DFT results

## orthorhombic Rh₇Ru₅ (space group Cmmm)
DFT-r2SCAN results
ρλ along the worst axis: 7.56 ×10⁻¹⁶ Ω m²

## HfNbGe (space group I4/mmm)
DFT-r2SCAN results
ρλ along the worst axis: 16.9 ×10⁻¹⁶ Ω m²

## tetragonal In₄Mg₃Sc (space group I4/mmm)
DFT-r2SCAN results
ρλ along the worst axis: 15.8 ×10⁻¹⁶ Ω m²

## orthorhombic RhW₃Ta₄ (space group Pmmm)
DFT-r2SCAN results
ρλ along the worst axis: 12.1 ×10⁻¹⁶ Ω m²

## trigonal Cu₈Pd₃Y (space group P3m1)
DFT-r2SCAN results
ρλ along the worst axis: 20.8 ×10⁻¹⁶ Ω m²

## tetragonal Mo₅VB₄ (space group P4/m)
DFT-r2SCAN results
ρλ along the worst axis: 17.4 ×10⁻¹⁶ Ω m²

## monoclinic ZrCr₂Na₃S₆ (space group C2/m)
DFT-r2SCAN results
ρλ along the worst axis: 222 ×10⁻¹⁶ Ω m²

## orthorhombic In₂Pd₃Hf (space group Cmmm)
DFT-r2SCAN results
ρλ along the worst axis: 38.1 ×10⁻¹⁶ Ω m²

## Au12Zn5Al2 (space group C2/m)
DFT-r2SCAN results
ρλ along the worst axis: 16.1 ×10⁻¹⁶ Ω m²

## tetragonal Ni₆SiAs (space group P4/mmm)
DFT-r2SCAN results
ρλ along the worst axis: 22.9 ×10⁻¹⁶ Ω m²

## tetragonal Ga₂Pt₂Y (space group I4/mmm)
DFT-r2SCAN results
ρλ along the worst axis: 15.7 ×10⁻¹⁶ Ω m²

## monoclinic GaIn₂Y₂ (space group C2/m)
DFT-r2SCAN results
ρλ along the worst axis: 27.1 ×10⁻¹⁶ Ω m²

## CaNiAl5 (space group P4/mmm)
DFT-r2SCAN results
ρλ along the worst axis: 25.7 ×10⁻¹⁶ Ω m²